Computed values

GaIn₂As₃ (I4̄m2)
functional: PBE
unit cell volume: 337.0 Å³
number of atoms in the cell: 12
volume per atom: 28.08 Å³